First-principles data

BePo [P63mc] / r2SCAN with spin-orbit coupling / r2SCAN+SOC band gap: 1.31 eV
KAu3S2 [P-3m1, no. 164] / r2SCAN with spin-orbit coupling / r2SCAN+SOC band gap: 1.42 eV